Computed values

r²SCAN+U predicts that a (10-11)-oriented Cs2KVF6 surface in R-3m (outermost layer half a layer of K, subsurface Cs) has a Δz of surface K (positive away from the slab center) of -0.11 Å.

r²SCAN+U predicts that a (0001)-oriented Fe2BP3O12 surface in P63/m (outermost layer Fe, subsurface 3 O) has a Δz of surface Fe (positive away from the slab center) of -0.68 Å.